Computed values

* Ca1 La1 Pd4 Sn2 (P-6m2, no. 187): DFT (r2SCAN) (ρλ)_max (worst transport axis) 17.5 ×10⁻¹⁶ Ω m²
* α-Mg2V2O7: hybrid DFT (HSE06) calculated energy band gap 4.78 eV
* Hg1 In1 Sc2 (Fm-3m, no. 225): BEEF-vdW lowest zone-centre optic mode frequency (negative when imaginary) 88.13 cm-1
* Ag1 Au3 Mg2 Y3 (Amm2, no. 38): DFT (r2SCAN) (ρλ)_max (worst transport axis) 20.6 ×10⁻¹⁶ Ω m²
* Se3 Sn2 (Pnma, no. 62), temperature: 600, bands: hse06, carriers: electrons, doping: 19: phonons at Γ and the response to a field (r2SCAN+rVV10) zero-frequency dielectric constant ε(0) given to AMSET 21.9, effective polar optical phonon energy 18 meV
* MgIn2HfO6 (R3): DFT (PBEsol) (remark: doubtful) direction-averaged hole mass mh (harmonic mean) 2.682 m_0
* CuAlGeS4 (I-4), at 600 K: DFT (r2SCAN) lattice thermal conductivity (kL) 4.2 W/mK, monoisotopic lattice thermal conductivity 4.2 W/mK, lattice thermal conductivity at a grain size of 100 nm 2.2 W/mK, lattice thermal diffusivity 2.1 mm²/s, isochoric heat capacity Cv 1.96 MJ/(m³ K), heat-capacity-weighted anharmonic linewidth-to-frequency ratio in percent 3.8
* C12H10AgN3O5 (C2, no. 5): r2SCAN+rVV10 shifted to the HSE06 gap long-wavelength refractive index 1.80, electronic dielectric constant 3.23, optical constant n at 589 nm 1.85, long-wavelength birefringence 0.334, double refraction for 589 nm light 0.368, Abbe number 21